Simulation summary

I-42d CdSnAs2(100) grown on Cmce Ba2PdF6(100) by r2SCAN+rVV10 with HSE06 band edges -> valence band offset (CdSnAs2 relative to Ba2PdF6) 2.00 eV, conduction band offset (CdSnAs2 relative to Ba2PdF6) -1.84 eV
MoxW1−xSe2 (x = 0.857) (R3m, #160), randomly substituted solid solution by HSE06 hybrid DFT -> calculated band gap including spin-orbit coupling 1.38 eV, calculated E_g^dir 1.90 eV, calculated band-gap bowing 0.03 eV, bowing parameter b (with SOC) -0.02 eV